DFT results

Crystal; Symmetry; Theory; Remark; Result
AlRh6V; P4/mmm, No. 123; r2SCAN meta-GGA; -; "elastic constant (C11) 468 GPa; elastic constant (C12) 105 GPa; elastic constant (C13) 203 GPa; elastic constant (C33) 381 GPa; elastic constant (C44) 188 GPa; elastic constant (C66) 79.8 GPa"
Ga2O3(11−20) (corundum type)/TiN(001) interface; -; r2SCAN+rVV10; this method failed its lab check; "work of separation 1.81 J/m²; work of adhesion (at most twice the metal's surface energy) 1.81 J/m²; contact angle 89 degrees"
cubic O4SnW; -; r2SCAN meta-GGA; -; electron effective mass 9.00 m_e
pyrite-type As2Ni; -; HSE06 + spin-orbit coupling; -; "undoped Seebeck coefficient with scattering by density of states (300 K) 17 μV/K; undoped Seebeck coefficient with scattering by density of states (600 K) 23 μV/K; undoped Seebeck coefficient with scattering by density of states (900 K) 27 μV/K"